1. MoSeTe [R3m], nanosheet, layer count 4: SevenNet-0+D3(BJ) (machine-learned potential) energy of cleavage 0.6 J/m^2
2. ZrSn2S6 [C2/m], sheet, 1 layer: PBE+D3(BJ) energy of cleavage 0.3 J/m^2
3. CuSnO2 [P4mm], sheet, 2 layers: PBE+D3(BJ) (remark: doubtful) energy of cleavage 0.4 J/m^2
4. 3R-MoSe2 [R3m], sheet, 3 layers: PBE+D3(BJ) energy of cleavage 0.6 J/m^2
5. SnGeS$_2$ [Pmc2$_1$], nanosheet, layer count 2: rev-vdW-DF2 energy of cleavage 0.6 J/m^2
6. NbSSe [R3m], nanosheet, layer count 3: PBE+D3(BJ) energy of cleavage 0.6 J/m^2
7. CdTiCl$_6$ [C2], nanosheet, layer count 2: LDA energy of cleavage 0.2 J/m^2
8. PtAsF [P3m1], sheet, 2 layers: rev-vdW-DF2 (remark: doubtful) energy of cleavage 0.8 J/m^2
9. PbSnO$_2$ [Pmma], nanosheet, layer count 1: rev-vdW-DF2 energy of cleavage 0.3 J/m^2
10. magnesium tetrahydroaluminate [P$\bar{3}$m1], nanosheet, layer count 2: PBE+D3(BJ) energy of cleavage 0.4 J/m^2
11. O1-CoO2 [P-3m1], sheet, 3 layers: vdW-DF-cx (remark: doubtful) energy of cleavage 0.5 J/m^2
12. TaMoSe$_4$ [C2/m], nanosheet, layer count 2: PBE+D3(BJ) energy of cleavage 0.6 J/m^2
13. CuSe [P4/nmm], sheet, 1 layer: PBE+D3(BJ) energy of cleavage 0.7 J/m^2
14. PbZnO$_2$ [P4mm], nanosheet, layer count 4: rVV10 energy of cleavage 0.7 J/m^2
15. monoclinic arsenic(III) selenide [P2$_1$/c], nanosheet, layer count 1: r²SCAN+D3(BJ) energy of cleavage 0.3 J/m^2
16. Janus PtSSe [P3m1], sheet, 1 layer: PBE+D3(BJ) energy of cleavage 0.7 J/m^2
17. SrZrTe$_6$ [Amm2], nanosheet, layer count 1: PBE+D3(BJ) energy of cleavage 0.5 J/m^2
18. MgPbO$_2$ [P4mm], nanosheet, layer count 4: rev-vdW-DF2 energy of cleavage 0.2 J/m^2
19. BiAsSeTe$_2$ [R3m], nanosheet, layer count 1: MACE-MPA-0+D3(BJ) (machine-learned potential) energy of cleavage 0.4 J/m^2
20. H$_2$NiO$_2$ [P$\bar{3}$m1], nanosheet, layer count 2: r²SCAN+rVV10 energy of cleavage 0.7 J/m^2
21. 6H-cadmium(II) iodide [P3m1], nanosheet, layer count 3: PBE+D3(BJ) energy of cleavage 0.2 J/m^2
22. InGaSe$_2$ [Cm], nanosheet, layer count 1: PET-OMAD-S+D3(BJ) (machine-learned potential) energy of cleavage 0.5 J/m^2
23. SnGeS4 [P2/m], sheet, 3 layers: PBE+D3(BJ) energy of cleavage 0.3 J/m^2
24. Ti$_2$CTe$_2$ [I4/mmm], nanosheet, layer count 1: r²SCAN+rVV10 energy of cleavage 0.4 J/m^2